* YSc₃Zr₂ in Cmcm, No. 63: DFT (r2SCAN) electric field gradient Vzz at Y -7.96 ×10²¹ V/m², EFG asymmetry parameter η at the Y site 0.78
* Cs₆Au₃HBr₂ in C2/m, No. 12: r²SCAN+rVV10 electric field gradient Vzz at H -0.008 ×10²¹ V/m², EFG asymmetry parameter η at the H site 0.22, size of the H NMR quadrupolar coupling CQ 0.0006 MHz, highest pure quadrupole resonance frequency of hydrogen 0.0005 MHz, electric field gradient Vzz at Br -0.62 ×10²¹ V/m², EFG asymmetry parameter η at the Br site 0.18